Ca₃OTe₂ (#15); r²SCAN+rVV10; nearest neighbours (Ca–O) 2.20 Å; nearest neighbours (Ca–Te) 3.15 Å
AuCrGeS3 (Cmcm); r²SCAN shifted to the HSE06 gap; refractive index at long wavelengths 3.61; electronic permittivity 13.0; refractive index at 589 nm 4.50; birefringence at long wavelengths 0.251; birefringence at 589 nm 0.349; onset of direct absorption at 1 per μm 1.33 eV